Computed values

AgLiTi4 (P4/mmm); AM05; formation enthalpy 0.04 eV atom⁻¹
Pt2Rh3Fe2 (C2/m); PET-OMat-S (machine-learned potential) (remark: not the ground state); formation enthalpy -0.11 eV atom⁻¹
Cd2Zn2TeSe3 (C2), holes; HSE06+SOC; maximum PF/τ at 300 K 6.2 ×10¹⁰ W/(m K² s); maximum PF/τ at 600 K 19 ×10¹⁰ W/(m K² s); maximum PF/τ at 900 K 37 ×10¹⁰ W/(m K² s)
Ga2ZnS4 (P-42m), native S interstitial; hybrid DFT (HSE06) (remark: further charges may be stable); (+2/0) charge transition level above the VBM 0.77 eV; (+2/0) charge transition level below the CBM 2.41 eV
M-Ta3LiO8, T/K = 300; DFT (r2SCAN); phonon thermal conductivity 3.4 W m-1 K-1; lattice thermal conductivity κl in the absence of isotopic disorder 3.4 W m-1 K-1; lattice thermal conductivity κL for 100 nm grains 2.6 W m-1 K-1; lattice thermal diffusivity 1.2 mm²/s; CV per unit volume 2.71 MJ/(m³ K); Cv-weighted anharmonic phonon linewidth as % of frequency 3.3
FePaH6 (R-3m); r2SCAN shifted to the HSE06 gap; static refractive index n(0) 2.83; electronic part of the relative permittivity (εel) 8.01; index of refraction at 589 nm 3.13; long-wavelength refractive-index anisotropy 0.021; refractive-index anisotropy at 589 nm 0.087; direct absorption edge (α = 1 μm⁻¹) 2.40 eV
KRbTl2O2 (Cm), -2.4% biaxial strain in the (010) plane, other dimensions held; hybrid DFT (HSE06); theoretical Eg (direct) 2.630 eV
Sn4PtRuCa2 (Amm2); DFT (r2SCAN); compression modulus 78 GPa
Bi2Zr6Te (Amm2); DFT (r2SCAN); Te 5s electron count per atom (filled states) 1.5; Te 5s-band center vs. EF (occupied states) -13.38 eV; Te 5p electron count per atom (filled states) 4.0; Te 5p-band center vs. EF (occupied states) -5.36 eV
Rb2ThI4Br2 (C2/m); r2SCAN+SOC; r2SCAN band gap with spin-orbit coupling 3.45 eV
UTl2LiS4 (P2/m); DFT (r2SCAN); electron effective mass in a direction tilted 6 degrees from the a axis 6.3 m_e; me* at 6° from the ab-plane normal 8.8 m_e; conduction-band effective mass along b 9.3 m_e
InCdF5 (C2/c); hybrid DFT (HSE06); theoretical energy band gap 5.40 eV
SnIn2S (I-42d), T/K = 600; r2SCAN+rVV10; grain-interior phonon thermal conductivity parallel to a at 100 nm grain size 1.2 W m-1 K-1; grain-interior phonon thermal conductivity parallel to b at 100 nm grain size 1.2 W m-1 K-1; κL along c in a single 100 nm grain 1.2 W m-1 K-1
AlTi4N3 (P63/mmc); HSE06+SOC; σ/τ (undoped, 300 K) 79 ×10¹⁸ per Ω m s; σ/τ (undoped, 600 K) 86 ×10¹⁸ per Ω m s; σ/τ (undoped, 900 K) 95 ×10¹⁸ per Ω m s
IrRhO4 (I4_1md); DFT (r2SCAN); unscreened free-carrier plasma energy ħω_p 3.25 eV; lowest unscreened intraband plasma energy over electric-field directions 2.93 eV; lowest plasmon energy 8.19 eV; solar absorptance at zero transmittance 62 %; visible light transmittance of a 10 nm film 63 %; width of the hyperbolic frequency range 0.00 eV
chalcopyrite MgSiP2, native Si interstitial; r2SCAN with HSE06 band edges (remark: further charges may be stable); (+2/0) charge transition level above the VBM 0.92 eV; (+2/0) charge transition level below the CBM 1.08 eV
junction between AlAs0.8125P0.1875 and AlAs (substrate: AlAs0.8125P0.1875(001)); HSE06+SOC; conduction-band offset (AlAs minus AlAs0.8125P0.1875) 0.049 eV; valence-band offset (AlAs0.8125P0.1875 minus AlAs) -0.105 eV; theoretical Eg(AlAs0.8125P0.1875) 1.992 eV; theoretical Eg(AlAs) 1.936 eV
C16H6Cl2N4 (P21/c), at 1.5 GPa; HSE06+D3(BJ); theoretical energy band gap 2.12 eV
GaRhSc2 (P4/mmm), (1 0 2)-oriented surface; DFT (r2SCAN); E_surf 1.36 J m⁻²
YIn3Sc2N6 (P3m1); DFT (r2SCAN); compression modulus 190 GPa
Sc2Cl3 (C2/m); r2SCAN+rVV10 shifted to the HSE06 gap; theoretical E_onset − Eg 0.05 eV; direct absorption edge (α = 10 μm⁻¹) 1.45 eV; coefficient of direct absorption for 589 nm light 36 per μm; ideal PCE at 0.5 μm absorber thickness (direct transitions only) 31.0 %
Ti6Co7 (R-3m), (10-11) surface, 8.1 Å film; DFT (PBEsol); electronic DOS in a window of about ±0.2 eV centered on the Fermi energy 1.443 states/eV per atom; highest spin magnetic moment among all atomic sites 0.000 μ_B
TaCuO3 (C2/m); r2SCAN+SOC (remark: The undoped crystal's own electrons and holes change the coefficient by 10 μV/K or more up to 10¹⁸ per cm³ at 900 K, and the second set's often at heavier doping and lower temperature too. Those values hang on the gap, and on giving electrons and holes the same relaxation time. r2SCAN usually makes a gap too narrow. HSE06 gives these bands a gap of 2.84 eV; The holes are so heavy that they may hop rather than move in bands, which the calculation assumes); intrinsic Seebeck coefficient along the direction of highest electrical conductivity at 900 K -854 μV/K; zero-doping Seebeck coefficient at 900 K in the second most conductive principal direction -664 μV/K; thermopower S at 900 K (undoped, direction of third-highest electrical conductivity) 318 μV/K
CSi2 (I41/amd); DFT (PBEsol); electronic DOS in a window of about ±0.2 eV centered on the Fermi energy 0.221 states/eV per atom
InRbAsH (P6_3mc); DFT (r2SCAN); formation enthalpy -0.46 eV atom⁻¹
Cd (0001) on top of SiC (11−20) (4H type); r2SCAN+rVV10; vertical distance across the interface 2.35 Å
Na2LiN3H6 (P4_2/m), Tb-on-Na substitution, Wyckoff position 2a at (0, 0, 0), chemical potentials set by the host's decomposition phases; r2SCAN with HSE06 band edges (remark: further charges may be stable); defect formation energy at mid-gap -0.98 eV
AlScTeO6 (P-31c), T/K = 300; DFT (r2SCAN); phonon frequency below which 50% of the heat is carried for a grain size of 100 nm 120 cm-1; phonon frequency below which 90% of the heat is carried for a grain size of 100 nm 302 cm-1
NbTaK2O6 (Cm), +2% [001] uniaxial strain; DFT (r2SCAN) (remark: doubtful); hole effective mass (harmonic mean over directions) 1.639 m_e
CdBeSe2 (Pmc2_1), (0 1 0)-oriented surface, 7.0 Å thick film; DFT (r2SCAN); conduction band minimum below the vacuum level 3.36 eV
GaAgLiF5 (C2/c); r2SCAN shifted to the HSE06 gap; static refractive index n(0) 1.49; electronic part of the relative permittivity (εel) 2.21; index of refraction at 589 nm 1.50; long-wavelength refractive-index anisotropy 0.006; refractive-index anisotropy at 589 nm 0.006; Abbe number 78
GeSb2Te4 (R3m), Sn-on-Sb substitution, Wyckoff site 3a, x = 0, y = 0, z = 0.57; hybrid DFT (HSE06); (0/-1) charge transition level above the VBM 0.00 eV; (0/-1) charge transition level below the CBM 0.40 eV